Compound, Symmetry, Functional, Calculated DD-RSH-CAM band gap [eV]
cadmium cyanamide, R-3m, DD-RSH-CAM, 4.63
Ac₃AlSe₆, Cmc2₁, DD-RSH-CAM, 3.28